DFT results

Calculations on V2PdPt5 (space group Pbam) with r2SCAN meta-GGA yield a magnitude of the spin contribution to the vanadium magnetic moment in the presence of SOC of 1.66 μ_B and a total spin moment (SOC included) of 2.81 μB per formula unit.
With r2SCAN+U, we obtain for Ra3CoO5 (space group I4/mcm) a magnitude of the spin contribution to the cobalt magnetic moment in the presence of SOC of 2.95 μ_B.